First-principles data

* triclinic Tl<sub>2</sub>InVCl<sub>6</sub> in P-1, #2: r2SCAN+U+rVV10 shifted to the HSE06 gap computed optical absorption onset relative to E<sub>g</sub> 0.02 eV, energy at which direct absorption first reaches 10 per micrometre 2.24 eV, direct absorption coefficient at 589 nm 6.4 per μm, ideal solar cell efficiency for a 0.5 μm thick absorber with direct absorption only 17.8 %
* tetragonal HfPt<sub>6</sub>Ga in P4/mmm, #123: HSE03 average DOS within approximately ±0.2 eV of the Fermi level 0.434 states/eV per atom
* orthorhombic MgZnTe<sub>2</sub> in Pmn2<sub>1</sub>, #31: HSE computed E<sub>gap</sub> 2.7 eV
* La2C in Cmce: r2SCAN+rVV10 ratio of absorption cross-section to particle volume for a small sphere suspended in water at wavelengths of 400 to 700 nm 16 μm²/μm³, ratio of absorption cross-section to particle volume for a small sphere suspended in water at wavelengths of 700 to 1350 nm 8.6 μm²/μm³
* SmCuTeS in Pbca: r²SCAN K/G 2.11, longitudinal speed of sound 4.12 km/s, transverse sound velocity 2.22 km/s, average elastic wave velocity v<sub>m</sub> 2.48 km/s, Debye temperature θ<sub>D</sub> 261 K, minimum lattice thermal conductivity 0.59 W m-1 K-1
* rhombohedral ZnCrF<sub>6</sub> in R-3, #148: r2SCAN+U shifted to the HSE06 gap n(E ⊥ c) at 589 nm 1.68, n (E ∥ c, λ = 589 nm) 1.69
* monoclinic AuInS in P2<sub>1</sub>/c, #14, holes: HSE06 + spin-orbit coupling Seebeck coefficient S at T = 300 K and doping concentration 1e+18 cm⁻³ 502 μV/K, Seebeck coefficient S at T = 300 K and doping concentration 1e+19 cm⁻³ 308 μV/K, Seebeck coefficient S at T = 300 K and doping concentration 1e+20 cm⁻³ 150 μV/K, Seebeck coefficient S at T = 300 K and doping concentration 1e+21 cm⁻³ 58 μV/K
* rhombohedral Cs<sub>3</sub>K<sub>3</sub>CdCl<sub>8</sub> in R-3m, #166: r2SCAN+rVV10 shifted to the HSE06 gap n(E ⊥ c) at 589 nm 1.59, n (E ∥ c, λ = 589 nm) 1.60
* LiHf4Te8 in C2/m: r2SCAN+rVV10 bulk modulus B<sub>0</sub> 32 GPa
* tetragonal CaMgAu<sub>2</sub>Al in I-4m2, #119: HSE average DOS within approximately ±0.2 eV of the Fermi level 0.454 states/eV per atom
* Pd9Au2Bi4 in P-3m1: r²SCAN E<sub>f</sub> -0.2 eV/atom
* ZrCuGa in P63/mmc, (0001) surface, ending in Zr over CuGa: r²SCAN WF 2.8 eV
* rhombohedral PbRe<sub>2</sub>O<sub>6</sub> in R-3m, #166: r²SCAN d ln μ/d ln V of the magnetic moment μ -1.61, bulk modulus of elasticity 121 GPa
* MnRhZn4 in Immm: r²SCAN nearest-neighbour Zn–Zn distance 2.41 Å, d<sub>NN</sub>(Mn–Rh) 2.67 Å
* trigonal In<sub>7</sub>Ga<sub>2</sub> in P-31m, #162: r²SCAN mean atoms-in-molecules (AIM) charge on In 0.06 e, mean atoms-in-molecules (AIM) charge on Ga -0.21 e
* hexagonal Ca<sub>7</sub>Mg<sub>6</sub>Si<sub>14</sub> in P6/mmm, #191: r²SCAN ⟨V<sub>Bader</sub>⟩(Ca) 14.4 Å3, ⟨V<sub>Bader</sub>⟩(Mg) 7.6 Å3, ⟨V<sub>Bader</sub>⟩(Si) 32.9 Å3
* SrCaP2 in P-62m, interstitial H: r2SCAN+rVV10 with HSE06 band edges transition level ε(1+/1-) measured from the VBM 0.18 eV, transition level ε(1+/1-) measured down from the CBM 0.95 eV
* InGaAlSb3 in Imm2: r2SCAN+rVV10 aluminum 3p occupation number per atom 1.9, antimony 5s occupation number per atom 1.4, occupied Sb 5s band centre relative to the VBM -9.54 eV, antimony 5p occupation number per atom 3.5, occupied Sb 5p band centre relative to the VBM -2.76 eV
* YPd<sub>3</sub>(100) [Pm-3m]/VRh<sub>3</sub>(100) [Pm-3m] stack: r2SCAN+rVV10 separation work 4.16 J/m², shortest interatomic distance across the interface 2.53 Å, ΔΦ (YPd<sub>3</sub> relative to VRh<sub>3</sub>) -0.197 eV
* orthorhombic Mg<sub>3</sub>Fe<sub>2</sub>O<sub>7</sub> in Cmc2<sub>1</sub>, #36: r2SCAN+U centroid of the Mg-projected phonon DOS 301 cm⁻¹, centroid of the Fe-projected phonon DOS 297 cm⁻¹, centroid of the O-projected phonon DOS 427 cm⁻¹
* monoclinic Na<sub>2</sub>LiSe<sub>3</sub> in Cm, #8: r²SCAN lowest zone-center optical phonon frequency (negative if imaginary) 40.70 cm⁻¹, ε<sub>∞</sub> (isotropic average) 4.982, mean long-wavelength refractive index 2.232
* tetragonal InAl<sub>3</sub>P<sub>4</sub> in I-42m, #121: evGW0 computed E<sub>gap</sub> 2.7 eV
* hexagonal FrYPo<sub>2</sub> in P6<sub>3</sub>/mmc, #194: r2SCAN+rVV10 ab-plane hole mass 0.39 mₑ
* monoclinic PtPd<sub>5</sub> in C2/m, #12, (100) surface plane, t<sub>film</sub> = 9.0 Å: r²SCAN average nearest-neighbor distance 2.734 Å, film thickness measured between the outermost atomic centers 6.838 Å, smallest interatomic separation 2.708 Å
* rhombohedral Er<sub>3</sub>Zn<sub>4</sub>Si<sub>4</sub> in R-3m, #166: a learned potential, on a structure that the potential relaxed and DFT didn't MLIP-relaxed volume (no DFT relaxation) 18.75 Å3/atom, energy of formation ΔE<sub>f</sub> from a machine-learned interatomic potential at the geometry optimized with that potential rather than DFT -0.450 eV/atom, ML-potential decomposition energy (negative if stable, structure relaxed by the potential and not by DFT) 63 meV per atom
* orthorhombic Ba<sub>2</sub>HfZrAu<sub>4</sub>Ga<sub>4</sub> in Imm2, #44: optB88-vdW (remark: doubtful: it includes the strain energy of another functional's geometry) E<sub>f</sub> -0.6 eV/atom
* monoclinic BaO<sub>2</sub> in C2/c, #15, S<sub>O</sub>: r2SCAN with HSE06 band edges (remark: further charges may be stable) zero-phonon line for electron capture in charge state +1 3.56 eV, E<sub>rel</sub> (e⁻ capture at q = +1) 1.16 eV, mean energy of the phonons coupled to electron capture by a center of charge +1 71 meV, configuration-coordinate crossing-point barrier for electron capture by the +1 charge state 1.25 eV, luminescence peak if a centre of charge +1 captures an electron radiatively 2.41 eV, full width at half maximum of the emission band at 300 K for electron capture at charge +1 0.72 eV
* tetragonal Zr<sub>2</sub>Ni<sub>2</sub>GaBi in I-42d, #122, holes: HSE06 + spin-orbit coupling maximum S²σ/τ at 300 K 17 ×10¹⁰ W/(m K² s), maximum S²σ/τ at 600 K 38 ×10¹⁰ W/(m K² s), maximum S²σ/τ at 900 K 53 ×10¹⁰ W/(m K² s)
* monoclinic TlInSe<sub>2</sub> in C2/c, #15: r2SCAN+rVV10 magnetic moment 0.0 μ_B/atom
* orthorhombic NaPbFeO<sub>4</sub> in Pmc2<sub>1</sub>, #26: r2SCAN+U atomic volume 12 Å3/atom
* Cr2Fe in P-3m1, at 2.5 GPa: GGA-PBEsol magnetic moment 0.6 μ_B/atom
* hexagonal Mn<sub>3</sub>Pt in P6<sub>3</sub>/mmc, #194: r2SCAN+DMFT at 600 K with a fixed double counting spectral weight on magnetic ions normalised to the total at the poorer edge of the DMFT energy gap, assigned 0 if there is no gap or a broad band sets it 0.00 %